DFT results

cubic TaBaO₃ (space group #221) by r2SCAN meta-GGA => volume of the conventional unit cell 68.50 Å³, number of formula units Z 1, volume per atom 13.70 Å³